Calculated properties

1. Sr2MnBiO6 in Fm-3m: PET-OMat-S (machine-learned potential) unit cell volume (Z = 4) 553.0 Å³
2. V2NiCoSb4 in P-3m1, No. 164: PET-OMAD-S (machine-learned potential) unit cell volume 141.5 Å³, number of atoms in the cell 8
3. PdSc2Ge in P2_1/m, No. 11: r2SCAN unit cell volume 153.1 Å³, number of formula units Z 2
4. Al7P2As2Sb3 in I-4m2, No. 119: r2SCAN unit cell volume 694.2 Å³, number of atoms in the cell 28
5. Be in Im-3m, No. 229: PBE unit cell volume 15.85 Å³, number of atoms in the cell 2
6. BiNaO2 in C2/c, No. 15: r2SCAN unit cell volume 247.4 Å³, number of atoms in the cell 16
7. HfGe2 in Cmcm, No. 63: OFR2 unit cell volume 209.9 Å³, number of formula units Z 4, volume per atom 17.49 Å³
8. MnScO3 in P-1: r²SCAN+U unit cell volume 110.9 Å³, number of atoms in the cell 10
9. Ga5InFe2Zr8 in I4/mmm, No. 139: PET-OMat-S (machine-learned potential) (remark: doubtful: it relaxed to a cell whose proportions differ from the given one's by over 8%) unit cell volume 602.3 Å³, number of atoms in the cell 32
10. Hf2Zr2Mn3 in P6/mmm: r2SCAN unit cell volume 130.8 Å³, number of formula units Z 1, volume per atom 18.69 Å³
11. Mn15Si26 in I-42d: optB86b-vdW unit cell volume (164 atoms) 1947 Å³
12. Li2CuO2 in P21/c: r²SCAN+rVV10 unit cell volume (10 atoms) 85.40 Å³, volume per atom 8.540 Å³